IrPt4Al5 (space group P4/m, no. 83) / PET-MAD-S 1.6 (machine-learned potential) / conventional cell volume (Z = 1): 143.3 Å³ / volume per atom: 14.33 Å³
Lu3MnFeSb3O14 (space group R-3m, no. 166) / GGA-PBEsol (remark: not the ground state) / conventional cell volume (hexagonal axes): 794.6 Å³ / number of atoms in the cell: 66